TiVGeN (P-3m1) was studied in r²SCAN, where its cell volume (8 atoms) equals 98.32 Å³ and its volume per atom equals 12.29 Å³.
La5In2 (Ibam) was studied in r²SCAN, where its cell volume (28 atoms) equals 944.2 Å³ and its volume per atom equals 33.72 Å³.
Within r²SCAN, CsLaTeS (P1) is found to have a cell volume (12 atoms) of 461.2 Å³.
Within r²SCAN, In5GaAs3Sb3 (Pmm2) is found to have a cell volume of 369.1 Å³ and a number of formula units Z of 1.
Within GGA-PBEsol, Ti3CrN4 (C2/m) is found to have a cell volume (16 atoms) of 144.4 Å³.
Within GGA-PBE, Cu3CoSb2 (P4mm) (remark: doubtful) is found to have a cell volume of 94.58 Å³ and a number of atoms in the cell of 6.
GdMnCo4 (F-43m) was studied in SevenNet-0 (machine-learned potential) (remark: not the ground state), where its cell volume (24 atoms) equals 327.9 Å³.
Cs2HgNpBr6 (Pmmn) was studied in r2SCAN+U, where its cell volume equals 975.8 Å³ and its number of atoms in the cell equals 20.